Calculated properties

Calculations on hole-type charge carriers in orthorhombic Cd4SeS3 (space group Pmn2_1) with HSE06 + spin-orbit coupling yield a highest power factor over relaxation time (300 K) of 8.7 ×10¹⁰ W/(m K² s), a highest power factor over relaxation time (600 K) of 26 ×10¹⁰ W/(m K² s) and a highest power factor over relaxation time (900 K) of 42 ×10¹⁰ W/(m K² s).

Calculations on conduction-band electrons in monoclinic NH4BAsO4F (space group Cc) with r2SCAN + spin-orbit coupling yield a highest power factor over relaxation time (300 K) of 3.3 ×10¹⁰ W/(m K² s), a highest power factor over relaxation time (600 K) of 9.0 ×10¹⁰ W/(m K² s) and a highest power factor over relaxation time (900 K) of 15 ×10¹⁰ W/(m K² s).

With r2SCAN + spin-orbit coupling, we obtain for hole-type charge carriers in monoclinic HgCu2SiSe3S (space group Cm) (remark: The undoped crystal's own electrons and holes change the coefficient by 10 μV/K or more up to 10¹⁹ per cm³ at 600 K and up to 10²⁰ at 900 K, and the second set's often at heavier doping and lower temperature too. Those values, of which some even have their sign reversed, hang on the gap, and on giving electrons and holes the same relaxation time. r2SCAN usually makes a gap too narrow. HSE06 gives these bands a gap of 1.05 eV) a highest power factor over relaxation time (with a coefficient of at least 100 microvolt per K, 300 K) of 16 ×10¹⁰ W/(m K² s).

Calculations on conduction-band electrons in monoclinic Sr2GeTe2S2 (space group P2_1/m) with HSE06 + spin-orbit coupling yield a highest power factor over relaxation time (with a coefficient of at least 100 microvolt per K, 300 K) of 5.0 ×10¹⁰ W/(m K² s), a highest power factor over relaxation time (with a coefficient of at least 100 microvolt per K, 600 K) of 14 ×10¹⁰ W/(m K² s) and a highest power factor over relaxation time (with a coefficient of at least 100 microvolt per K, 900 K) of 31 ×10¹⁰ W/(m K² s).

Calculations on electrons in P2O5 (space group Fdd2) with r2SCAN + spin-orbit coupling yield a highest power factor over relaxation time (300 K) of 3.1 ×10¹⁰ W/(m K² s), a highest power factor over relaxation time (600 K) of 8.6 ×10¹⁰ W/(m K² s) and a highest power factor over relaxation time (900 K) of 16 ×10¹⁰ W/(m K² s).

With HSE06 + spin-orbit coupling, we obtain for electrons in Ge2O3 (space group R-3) a highest power factor over relaxation time (300 K) of 25 ×10¹⁰ W/(m K² s), a highest power factor over relaxation time (600 K) of 46 ×10¹⁰ W/(m K² s) and a highest power factor over relaxation time (900 K) of 61 ×10¹⁰ W/(m K² s).

Calculations on hole-type charge carriers in orthorhombic BaSiO3 (space group P2_12_12_1) with r2SCAN + spin-orbit coupling (remark: The holes are so heavy that they may hop rather than move in bands, which the calculation assumes) yield a highest power factor over relaxation time (300 K) of 12 ×10¹⁰ W/(m K² s), a highest power factor over relaxation time (600 K) of 17 ×10¹⁰ W/(m K² s) and a highest power factor over relaxation time (900 K) of 16 ×10¹⁰ W/(m K² s).

Calculations on hole-type charge carriers in monoclinic Ga2Cu2TeSe3 (space group C2) with HSE06 + spin-orbit coupling yield a highest power factor over relaxation time (with a coefficient of at least 100 microvolt per K, 300 K) of 6.2 ×10¹⁰ W/(m K² s) and a highest power factor over relaxation time (with a coefficient of at least 100 microvolt per K, 600 K) of 26 ×10¹⁰ W/(m K² s).

With HSE06 + spin-orbit coupling, we obtain for conduction-band electrons in monoclinic SnSrS2 (space group Cm) a highest power factor over relaxation time (with a coefficient of at least 100 microvolt per K, 900 K) of 27 ×10¹⁰ W/(m K² s).

With r2SCAN + spin-orbit coupling, we obtain for conduction-band electrons in orthorhombic InNaK2As2 (space group Ibam) a highest power factor over relaxation time (with a coefficient of at least 100 microvolt per K, 300 K) of 1.6 ×10¹⁰ W/(m K² s) and a highest power factor over relaxation time (with a coefficient of at least 100 microvolt per K, 600 K) of 28 ×10¹⁰ W/(m K² s).

With HSE06 + spin-orbit coupling, we obtain for hole-type charge carriers in trigonal V2ZrSrO8 (space group P-3m1) a highest power factor over relaxation time (300 K) of 8.3 ×10¹⁰ W/(m K² s), a highest power factor over relaxation time (600 K) of 23 ×10¹⁰ W/(m K² s) and a highest power factor over relaxation time (900 K) of 37 ×10¹⁰ W/(m K² s).

Calculations on electrons in BaNb4O11 (space group P6322) with HSE06 + spin-orbit coupling yield a highest power factor over relaxation time (300 K) of 12 ×10¹⁰ W/(m K² s), a highest power factor over relaxation time (600 K) of 19 ×10¹⁰ W/(m K² s) and a highest power factor over relaxation time (900 K) of 22 ×10¹⁰ W/(m K² s).

Calculations on hole-type charge carriers in rhombohedral Ca3SeO6 (space group R-3) with r2SCAN + spin-orbit coupling yield a highest power factor over relaxation time (300 K) of 14 ×10¹⁰ W/(m K² s), a highest power factor over relaxation time (600 K) of 21 ×10¹⁰ W/(m K² s) and a highest power factor over relaxation time (900 K) of 21 ×10¹⁰ W/(m K² s).

Calculations on conduction-band electrons in monoclinic SrSiAs2O8 (space group C2/m) with r2SCAN + spin-orbit coupling yield a highest power factor over relaxation time (300 K) of 2.9 ×10¹⁰ W/(m K² s), a highest power factor over relaxation time (600 K) of 7.9 ×10¹⁰ W/(m K² s) and a highest power factor over relaxation time (900 K) of 14 ×10¹⁰ W/(m K² s).

With r2SCAN + spin-orbit coupling, we obtain for holes in BiAsSe3 (space group R3m) (remark: The undoped crystal's own electrons and holes change the coefficient by 10 μV/K or more up to 10¹⁹ per cm³ at 600 K and up to 10²⁰ at 900 K, and the second set's often at heavier doping and lower temperature too. Those values, of which some even have their sign reversed, hang on the gap, and on giving electrons and holes the same relaxation time. r2SCAN usually makes a gap too narrow. HSE06 gives these bands a gap of 0.46 eV) a highest power factor over relaxation time (300 K) of 19 ×10¹⁰ W/(m K² s) and a highest power factor over relaxation time (900 K) of 66 ×10¹⁰ W/(m K² s).

Calculations on electrons in Ag2HgSnTe2S2 (space group C2) with HSE06 + spin-orbit coupling yield a highest power factor over relaxation time (with a coefficient of at least 100 microvolt per K, 300 K) of 1.2 ×10¹⁰ W/(m K² s), a highest power factor over relaxation time (with a coefficient of at least 100 microvolt per K, 600 K) of 3.3 ×10¹⁰ W/(m K² s) and a highest power factor over relaxation time (with a coefficient of at least 100 microvolt per K, 900 K) of 15 ×10¹⁰ W/(m K² s).

Calculations on conduction-band electrons in orthorhombic InOBr (space group Pmmn) with HSE06 + spin-orbit coupling yield a highest power factor over relaxation time (300 K) of 2.2 ×10¹⁰ W/(m K² s), a highest power factor over relaxation time (600 K) of 6.0 ×10¹⁰ W/(m K² s) and a highest power factor over relaxation time (900 K) of 11 ×10¹⁰ W/(m K² s).

With HSE06 + spin-orbit coupling, we obtain for hole-type charge carriers in monoclinic RhAs2 (space group P2_1/c) a highest power factor over relaxation time (300 K) of 25 ×10¹⁰ W/(m K² s), a highest power factor over relaxation time (600 K) of 61 ×10¹⁰ W/(m K² s) and a highest power factor over relaxation time (900 K) of 91 ×10¹⁰ W/(m K² s).

Calculations on conduction-band electrons in monoclinic VNaO2F2 (space group P2_1) with r2SCAN + spin-orbit coupling yield a highest power factor over relaxation time (300 K) of 30 ×10¹⁰ W/(m K² s), a highest power factor over relaxation time (600 K) of 41 ×10¹⁰ W/(m K² s) and a highest power factor over relaxation time (900 K) of 47 ×10¹⁰ W/(m K² s).

With r2SCAN + spin-orbit coupling, we obtain for conduction-band electrons in trigonal AlIn2F9 (space group P321) a highest power factor over relaxation time (300 K) of 3.0 ×10¹⁰ W/(m K² s), a highest power factor over relaxation time (600 K) of 8.4 ×10¹⁰ W/(m K² s) and a highest power factor over relaxation time (900 K) of 15 ×10¹⁰ W/(m K² s).

With HSE06 + spin-orbit coupling, we obtain for holes in ZnSnAs2 (space group R3m) a highest power factor over relaxation time (with a coefficient of at least 100 microvolt per K, 600 K) of 16 ×10¹⁰ W/(m K² s).

Calculations on hole-type charge carriers in orthorhombic Al4BaS7 (space group Pmn2_1) with HSE06 + spin-orbit coupling yield a highest power factor over relaxation time (300 K) of 6.9 ×10¹⁰ W/(m K² s), a highest power factor over relaxation time (600 K) of 10 ×10¹⁰ W/(m K² s) and a highest power factor over relaxation time (900 K) of 12 ×10¹⁰ W/(m K² s).

With r2SCAN + spin-orbit coupling, we obtain for hole-type charge carriers in monoclinic AuLa2P2O (space group C2/m) (remark: The undoped crystal's own electrons and holes change the coefficient by 10 μV/K or more up to 10¹⁹ per cm³ at 300 K, up to 10²⁰ at 600 K and up to 10²⁰ at 900 K, and the second set's often at heavier doping and lower temperature too. Those values, of which some even have their sign reversed, hang on the gap, and on giving electrons and holes the same relaxation time. r2SCAN usually makes a gap too narrow. HSE06 gives these bands a gap of 0.18 eV) a highest power factor over relaxation time (with a coefficient of at least 100 microvolt per K, 300 K) of 5.8 ×10¹⁰ W/(m K² s).

With r2SCAN + spin-orbit coupling, we obtain for conduction-band electrons in tetragonal LaHO (space group P4/nmm) a highest power factor over relaxation time (with a coefficient of at least 100 microvolt per K, 300 K) of 3.4 ×10¹⁰ W/(m K² s).